HSE06 hybrid DFT run on Zr15MoO32 (P1) finished: theoretical E_g = 3.25 eV
r2SCAN+rVV10 run on NpPd2Sb (P21/m) (remark: the magnetic order is undecided) finished: site magnetic moment (max.) = 3.61 μB, saturation magnetization = 0.00 T, unsigned degree of spin polarisation at E_F = 0.00 %, energy of the lowest non-ferromagnetic order relative to the ferromagnetic state = -3 meV per magnetic atom
r2SCAN+rVV10 run on Na3Pu2SbTe6 (C2/m) finished: V_zz at the Sb nucleus = -3.95 ×10²¹ V/m², Sb-site field-gradient asymmetry parameter = 0.07, modulus of the antimony nuclear quadrupole coupling e²Qq/h = 51.9 MHz, max. NQR freq. (Sb) = 15.6 MHz
r2SCAN meta-GGA run on Nd2Ta2O7Cl2 (C2/m), (100) surface, ending in Cl (out of OCl) over Nd, O (out of OCl) and O, from the bulk band edges (remark: 4f levels left out) finished: surface ionization potential = 8.10 eV
r2SCAN+rVV10 run on Te2Se (R3m) finished: formation energy per atom = 0.04 eV atom⁻¹
r2SCAN meta-GGA run on monoclinic Li3BN2 finished: number of electrons in occupied 2p states per B atom = 1.6, band center ε_2p − E_VBM of occupied B states = -3.31 eV, number of electrons in occupied 2p states per N atom = 4.5, band center ε_2p − E_VBM of occupied N states = -2.37 eV
r2SCAN+rVV10 run on C12H11CuIN3O (P-1) finished: V_zz at the Cu nucleus = -4.83 ×10²¹ V/m², Cu-site field-gradient asymmetry parameter = 0.67, modulus of the copper nuclear quadrupole coupling e²Qq/h = 25.7 MHz, max. NQR freq. (Cu) = 13.8 MHz, V_zz at the O nucleus = -15.4 ×10²¹ V/m², O-site field-gradient asymmetry parameter = 0.01
DFT-LDA run on HfRu2B2 (I4/mmm), pressure: 8 GPa finished: theoretical E_g = 0.00 eV
r2SCAN+rVV10 run on amorphous Si48B27N25 at 2.576 g/cm³ (remark: a learned potential made the glass; this method failed its lab check; its conductivities tend to be low) finished: Allen–Feldman κ at 600 K = 1.05 W/(m·K)
B1WC run on wurtzite SiC finished: theoretical lowest direct bandgap = 5.055 eV; vs measured: SiC (3C, F-43m): smallest direct gap = 6.0 eV (298 K)
DD-RSH-CAM run on CuNbS3 (Pnma), Nb on Cu's site (remark: further charges may be stable) finished: transition level ε(+1/+3) measured from the VBM = 0.53 eV, transition level ε(+1/+3) measured down from the CBM = 0.49 eV, transition level ε(0/+1) measured from the VBM = 0.75 eV, transition level ε(0/+1) measured down from the CBM = 0.27 eV
HSE06 hybrid DFT run on Cu2CdSiTe2S2 (C2) finished: theoretical min. direct gap = 1.66 eV